Simulation summary

cubic C3 Lu2 Sc2 (I2₁3), temperature: 600, bands: hse06, carriers: holes, doping: 19 by derived from AMSET without the carriers' screening of phonons (r²SCAN's bands fitted to HSE06's, with spin-orbit coupling), and from the phonons' Boltzmann equation (r²SCAN) -> ZT_max (p-type, T = 600 K, κ_ph scaled from 300 K) 0.38